At the DFT-LDA level, rhombohedral BiSbSeTe2 (R3m) shows a unit cell volume (hexagonal axes, Z = 3) of 451.8 Å³. At the DFT (PBEsol) level, tetragonal FeInO4 (I41md) shows a unit cell volume (Z = 4) of 261.7 Å³. At the DFT (PBEsol) level, rhombohedral Pd2Co3Ni2 (R3m) shows a unit cell volume (hexagonal axes, 21 atoms) of 248.3 Å³. According to DFT (PBEsol), orthorhombic NiAsP (Pca21) has a unit cell volume (12 atoms) of 171.2 Å³. According to HSE12, trigonal CsAgHfF6 (P312) has a unit cell volume of 203.6 Å³ and a number of atoms in the cell of 9. At the DFT (r2SCAN) level, tetragonal SrYGa (P4/nmm) shows a unit cell volume of 195.2 Å³ and a number of atoms in the cell of 6. According to PET-OMat-S (machine-learned potential), tetragonal Ca2TiSnO6 (P4/mmm) has a unit cell volume (10 atoms) of 126.3 Å³. At the DFT (r2SCAN) level, orthorhombic ScMoN3 (Pnma) shows a unit cell volume (20 atoms) of 216.2 Å³. According to DFT (r2SCAN), tetragonal La2Pd2Cd (P4/mbm) has a unit cell volume of 247.5 Å³ and a number of atoms in the cell of 10. According to DFT-LDA, hexagonal Lu2GaAlO6 (P-6m2) has a unit cell volume of 113.1 Å³ and a number of formula units Z of 1. According to DFT (PBEsol), trigonal CaCd7O8 (P3m1) has a unit cell volume (16 atoms) of 258.9 Å³. According to r2SCAN+SOC, ReB2-type RuB2 (P63/mmc) has a unit cell volume (Z = 2) of 53.19 Å³.